Simulation summary

According to MS-B86bl, FeOsBaO6 (P312) has a magnetic moment per atom of 0.22 Bohr magnetons per atom.
At the HSE06 level, TaCrMg2N4 (P2/m) (under uniaxial strain of -1.5% in the [100] direction) shows a magnetic moment per atom of 0.00 Bohr magnetons per atom.